Calculated properties

Compound	Space group	Case	Method	Result
Ca5Se4S	Immm	(010) surface, ending in Ca5Se4S over Ca5Se4S, from the bulk band edges	HSE06 hybrid DFT	surface electron affinity (EA) 2.2 eV
Y3Ni8Ge8	I4/mmm	(105) surface, no spin	r2SCAN meta-GGA	work function 4.1 eV
FeCo6Pt	C2/m	-	r2SCAN meta-GGA	shear modulus of elasticity 75.8 GPa; modulus of elasticity 202 GPa; Poisson's ratio ν 0.33; ρ_calc 10.8 g/cm^3; incompressibility K 203 GPa; universal anisotropy index A^U 2.1
Hf2NbRh	P4/mmm	-	r2SCAN meta-GGA	minimum Hf–Rh interatomic distance 2.83 Å; minimum Hf–Nb interatomic distance 2.95 Å